Computed values

Calculations on LaTc3Si2 (space group P6/mmm, No. 191) with r2SCAN (remark: the magnetic order is undecided) yield a maximum atomic magnetic moment μ_max of 0.60 μ_B, a μ_0M_s of 0.22 T, an unsigned degree of spin polarisation at EF of 7 % and an energy gain of the FM state over the most stable alternative spin configuration of 3.7 meV per magnetic atom.
Calculations on KPdCrF6 (space group P-31c, No. 163) with r²SCAN+U (remark: the magnetic order is undecided) yield a maximum atomic magnetic moment μ_max of 2.41 μ_B, a μ_0M_s of 0.08 T and an energy gain of the FM state over the most stable alternative spin configuration of -8 meV per magnetic atom.
Calculations on Ni2MnSe2 (space group Immm, No. 71) with r2SCAN yield a maximum atomic magnetic moment μ_max of 4.21 μ_B, a μ_0M_s of 0.40 T and an unsigned degree of spin polarisation at EF of 66 %.
Calculations on Bi2CoTcO6 (space group R3, No. 146) with r2SCAN yield a maximum atomic magnetic moment μ_max of 2.48 μ_B, a μ_0M_s of 0.00 T and an energy gain of the FM state over the most stable alternative spin configuration of -60 meV per magnetic atom.